DFT results

compound, symmetry, method, volume of the conventional unit cell [Å³], number of formula units Z, volume per atom [Å³]
InGaSe2, P63mc, r2SCAN+rVV10, 215.8, 2, 26.97